DFT results

Crystal  Symmetry  Theory  Remark  Result
ordered Hg₀.₅Cd₀.₅Te  P-4m2, tetragonal  DFT (PBEsol)  -  volume of the conventional unit cell 137.7 Å³; number of atoms in the cell 4
Na₂NiCl₅  I4mm, tetragonal  HISS  doubtful: it relaxed to a cell whose proportions differ from the given one's by over 8%  volume of the conventional unit cell (Z = 2) 455.0 Å³
Fe2CrSi  Fm-3m  DFT (PBE)  -  volume of the conventional unit cell (Z = 4) 174.7 Å³
Cu4Si  Im-3m  PET-MAD-S 1.6 (machine-learned potential)  -  volume of the conventional unit cell (10 atoms) 148.1 Å³; volume per atom 14.81 Å³
WIr4Ag3  I4/mmm  HSEsol  -  volume of the conventional unit cell (16 atoms) 238.9 Å³
La₃SnTe₂  Immm, orthorhombic  r2SCAN+rVV10  -  volume of the conventional unit cell (12 atoms) 413.9 Å³
delta-Pd₂Al₃  P-3m1, trigonal  r2SCAN-L  -  volume of the conventional unit cell 79.99 Å³; number of formula units Z 1
InGaAl₂N₄  C2/m, monoclinic  HSE06 hybrid DFT  -  volume of the conventional unit cell (16 atoms) 153.4 Å³
ZrMn₃Si₈B₄₈  Pm, monoclinic  r2SCAN meta-GGA  -  volume of the conventional unit cell 562.2 Å³; number of atoms in the cell 60
Ga₄NAs₃  I-42m, tetragonal  PET-OMat-S (machine-learned potential)  -  volume of the conventional unit cell 320.5 Å³; number of atoms in the cell 16
Ga2B6N5P3  P3m1  PET-OMat-S (machine-learned potential)  -  volume of the conventional unit cell 153.6 Å³; number of formula units Z 1; volume per atom 9.602 Å³
MgGeN₂ (magnesium germanium nitride)  P3m1, trigonal  r2SCAN meta-GGA  -  volume of the conventional unit cell (Z = 1) 47.73 Å³